Simulation summary

Q: What does r²SCAN+rVV10 with HSE06 band edges give for Co2Al9(101) (P21/c) on top of GST(0001) (P-3m1) (remark: this method failed a lab check: a barrier's change between two metals on one substrate)?
A: The p-SBH is 0.33 eV.

Task: estimate the r²SCAN with HSE06 band edges result for a Hf3Ru/hafnium oxide stack (remark: a learned potential made the glass; doubtful).
Answer: p-SBH 4.485 eV

Q: What does r²SCAN with HSE06 band edges give for a crystalline W3Cd/alumina stack (remark: a learned potential made the glass; doubtful)?
A: The p-SBH is 4.009 eV.

Task: estimate the r²SCAN with HSE06 band edges result for a crystalline titanium/zirconia stack (remark: a learned potential made the glass; doubtful).
Answer: p-SBH 4.228 eV